Calculated properties

BaAu6Ga (R-3m) | DFT (r2SCAN) | real dielectric function ε1(633 nm): -6.1 | imaginary part of the relative permittivity at 633 nm: 20
Cu(O₂)F₃ (#10) | r2SCAN+rVV10 | ΔHf: -1.13 eV per atom
ordered Mg₃Ga₀.₅Al₀.₅ (#38) | DFT (r2SCAN) | interband ε2 at 3 eV: 4.4 | interband ε2 at 5 eV: 0.78
Sc₄Ni₂Zn₅ (#10) | DFT (r2SCAN) | ΔHf: -0.37 eV per atom